DFT results

With r²SCAN shifted to the HSE06 gap, we obtain for NpKGeO5 [C2/c] a direct absorption edge (α = 1 μm⁻¹) of 3.34 eV, a theoretical onset–gap separation (E_onset − E_gap) of 0.04 eV, a direct absorption edge (α = 10 μm⁻¹) of 5.04 eV, a direct absorption coefficient at 589 nm of 0.00 per μm and a η_max of an ideal 0.5 μm thick solar cell (direct transitions only) of 1.8 %.
Calculations on AgGa2O6P [C2/c] with r²SCAN shifted to the HSE06 gap yield a direct absorption edge (α = 1 μm⁻¹) of 4.82 eV, a theoretical onset–gap separation (E_onset − E_gap) of 0.88 eV, a direct absorption edge (α = 10 μm⁻¹) of 6.31 eV, a direct absorption coefficient at 589 nm of 0.00 per μm and a η_max of an ideal 0.5 μm thick solar cell (direct transitions only) of 0.0 %.